{"compound": "gallium sesquitelluride", "space_group": "Imm2, #44", "system": "at 300 K", "method": "r2SCAN+rVV10", "κ-weighted median phonon group velocity for transport along the most conductive direction [km s⁻¹]": 1.4, "τ_median of heat carriers along the axis of largest κ [ps]": 14}
{"compound": "Cs2HgGeSe4", "space_group": "I-4, #82", "method": "HSE06", "lowest zone-center optical phonon frequency (negative if imaginary) [1/cm]": 15.83}
{"compound": "Y5Co5Ga", "space_group": "Cmcm, #63", "system": "Y 3d core-level photoemission, reference: yttrium, in space group 194", "method": "r2SCAN", "BE relative to E_F [eV]": 155.81, "chemical shift of the core level [eV]": 0.01, "initial-state CLS [eV]": -0.24, "final-state contribution to the core-level shift [eV]": 0.25}
{"compound": "RuZn8", "space_group": "I4/mmm, #139", "method": "r2SCAN", "ħω_p [eV]": 5.60, "Fermi-surface rms average of v_F [×10⁵ m/s]": 7.28, "figure of merit ρ_0λ [×10⁻¹⁶ Ω m²]": 12.6, "plasma frequency along the direction where it is lowest [eV]": 5.35, "plasma frequency along the direction where it is highest [eV]": 6.07, "resistivity–mean free path product along the best axis [×10⁻¹⁶ Ω m²]": 12.1}